DFT results

With PBEsol+DMFT, we obtain for Co2NiAl (space group P4/mmm, No. 123) (-3% [110] uniaxial strain, lateral dimensions fixed) a Sommerfeld coefficient γ of 53.56 mJ/(mol K²).
Calculations on Re5Ni (space group P4/mmm, No. 123) with PBEsol+DMFT yield a Sommerfeld coefficient γ of 15.048 mJ/(mol K²).
With PBEsol+DMFT, we obtain for V3CoNi3Si5 (space group R3m) a Sommerfeld coefficient γ of 23.26 mJ/(mol K²).
With PBEsol+DMFT, we obtain for PtNi (space group R-3m, No. 166) a Sommerfeld coefficient γ of 24.22 mJ/(mol K²). Experiment gives Pt0.5Ni0.5 (alloy, disordered fcc, Fm-3m) a Sommerfeld coefficient of 12.81 mJ/(mol K²) (polycrystal, disordered, low-temperature specific heat).